Computed values

We ran r2SCAN on NiRh2Zn in I-4m2 and found that its bulk elastic modulus is 221 GPa.
When Sr2CaSnSe4 in P2/m (T = 300 K) is calculated with r2SCAN+rVV10, the ω at 50% κph accumulation is 47 cm⁻¹ and the ω at 90% κph accumulation is 124 cm⁻¹.